Simulation summary

Q: What does r²SCAN+rVV10 with HSE06 band edges give for Cl on S's site in AsS (space group Pbcn) (site 8d at 0.13 0.12 0.45) (remark: further charges may be stable)?
A: The zero-phonon line for hole capture in charge state -1 is 0.86 eV and the Franck–Condon relaxation energy on hole trapping by the -1 charge state is 0.66 eV.

Task: estimate the r²SCAN with HSE06 band edges result for the point defect Li_Mg in MgZn₂As₂O₈ (space group P2₁/c, monoclinic) (remark: further charges may be stable).
Answer: 0–0 transition energy for electron capture starting from charge state 0 3.38 eV, relaxation energy E_rel (electron capture, initial charge 0) 1.02 eV, mean energy of the phonons coupled to electron capture by a center of charge 0 66 meV, lower-bound estimate of the Huang–Rhys parameter S for electron trapping in charge state 0 15.4, classical NMP barrier (e⁻ capture, initial charge state 0) 1.36 eV and emission maximum assuming radiative electron capture by a center of charge 0 2.36 eV

Q: What does r²SCAN with HSE06 band edges give for the point defect Sn_Si in low quartz (SiO₂)?
A: The zero-phonon line for hole capture in charge state -1 is 6.09 eV, the Franck–Condon relaxation energy on hole trapping by the -1 charge state is 1.88 eV, the mean phonon energy ħω for hole capture at q = -1 is 66 meV, the S (Huang–Rhys, lower bound) for h⁺ capture at q = -1 is 28.3, the classical NMP hole-capture barrier (initial charge state -1) is 2.36 eV and the PL peak position for radiative hole capture by the -1 charge state is 4.22 eV.

Q: What does r²SCAN with HSE06 band edges give for the point defect F_S in InMg₂CuS₄ (space group I4̄2m, tetragonal)?
A: The zero-phonon line for hole capture in charge state 0 is 1.48 eV, the Franck–Condon relaxation energy on hole trapping by the 0 charge state is 0.61 eV, the mean phonon energy ħω for hole capture at q = 0 is 22 meV, the S (Huang–Rhys, lower bound) for h⁺ capture at q = 0 is 28.5, the classical NMP hole-capture barrier (initial charge state 0) is 0.30 eV and the PL peak position for radiative hole capture by the 0 charge state is 0.86 eV.

Q: What does r²SCAN with HSE06 band edges give for the point defect Ti_Ta in TaLiO₃ (space group Pnma, orthorhombic)?
A: The 0–0 transition energy for electron capture starting from charge state 0 is 3.38 eV.

Task: estimate the r²SCAN+rVV10 with HSE06 band edges result for the point defect O_I in Ba₃S₄I₂ (space group C2/c, monoclinic) (remark: further charges may be stable).
Answer: 0–0 transition energy for electron capture starting from charge state 0 2.42 eV, relaxation energy E_rel (electron capture, initial charge 0) 0.51 eV, mean energy of the phonons coupled to electron capture by a center of charge 0 34 meV, lower-bound estimate of the Huang–Rhys parameter S for electron trapping in charge state 0 14.9, classical NMP barrier (e⁻ capture, initial charge state 0) 1.81 eV and emission maximum assuming radiative electron capture by a center of charge 0 1.92 eV

Task: estimate the r²SCAN with HSE06 band edges result for the point defect N_O in SnSr₆O₈ (space group Fm3̄m, cubic) (24e Wyckoff site, (x, y, z) = (0.21, 0, 0)) (remark: further charges may be stable).
Answer: zero-phonon line for hole capture in charge state -1 2.63 eV, Franck–Condon relaxation energy on hole trapping by the -1 charge state 0.93 eV, mean phonon energy ħω for hole capture at q = -1 45 meV, S (Huang–Rhys, lower bound) for h⁺ capture at q = -1 20.4, classical NMP hole-capture barrier (initial charge state -1) 0.77 eV and PL peak position for radiative hole capture by the -1 charge state 1.70 eV

Task: estimate the r²SCAN with HSE06 band edges result for the point defect V_S in ordered Mg₀.₈Hg₀.₂S (space group R3m, rhombohedral) (3a site at (0, 0, 0.95)) (remark: further charges may be stable).
Answer: zero-phonon line for hole capture in charge state -2 1.93 eV, Franck–Condon relaxation energy on hole trapping by the -2 charge state 0.53 eV, mean phonon energy ħω for hole capture at q = -2 26 meV, classical NMP hole-capture barrier (initial charge state -2) 0.92 eV, PL peak position for radiative hole capture by the -2 charge state 1.40 eV and PL band width W(300 K) for hole capture by the -2 state 0.41 eV

Task: estimate the r²SCAN with HSE06 band edges result for N on O's site in CdGaON (space group Pca21).
Answer: zero-phonon line for hole capture in charge state -1 0.99 eV, Franck–Condon relaxation energy on hole trapping by the -1 charge state 0.33 eV and PL peak position for radiative hole capture by the -1 charge state 0.66 eV

Q: What does r²SCAN with HSE06 band edges give for Si on N's site in In2(CN2)3 (space group R-3c) (remark: further charges may be stable)?
A: The zero-phonon line for hole capture in charge state -1 is 2.06 eV, the Franck–Condon relaxation energy on hole trapping by the -1 charge state is 0.72 eV, the mean phonon energy ħω for hole capture at q = -1 is 67 meV, the S (Huang–Rhys, lower bound) for h⁺ capture at q = -1 is 10.7, the classical NMP hole-capture barrier (initial charge state -1) is 0.63 eV and the PL peak position for radiative hole capture by the -1 charge state is 1.34 eV.

Q: What does r²SCAN+rVV10 with HSE06 band edges give for the point defect V_Se in ordered CdTe₀.₅Se₀.₅ (space group I4̄2d, tetragonal) (remark: further charges may be stable)?
A: The 0–0 transition energy for electron capture starting from charge state +1 is 1.06 eV, the mean energy of the phonons coupled to electron capture by a center of charge +1 is 12 meV and the classical NMP barrier (e⁻ capture, initial charge state +1) is 0.05 eV.

Task: estimate the r²SCAN with HSE06 band edges result for the point defect Siᵢ in Cu₂SiS₃ (space group Cmc2₁, orthorhombic).
Answer: zero-phonon line for hole capture in charge state -1 1.33 eV, Franck–Condon relaxation energy on hole trapping by the -1 charge state 0.26 eV, mean phonon energy ħω for hole capture at q = -1 29 meV, S (Huang–Rhys, lower bound) for h⁺ capture at q = -1 8.8, classical NMP hole-capture barrier (initial charge state -1) 1.14 eV and PL peak position for radiative hole capture by the -1 charge state 1.08 eV